Computed values

When B20 MnSi is calculated with DFT (PBEsol), the volume of the unit cell is 89.36 Å³ and the number of formula units Z is 4.